Calculations on hexagonal La₂O₂S with DFT (r2SCAN) yield a unit cell volume of 99.35 Å³ and a number of formula units Z of 1.
Calculations on cubic BaTiO₃ (space group Pm-3m) with r2SCAN+D4 yield a unit cell volume (5 atoms) of 63.35 Å³.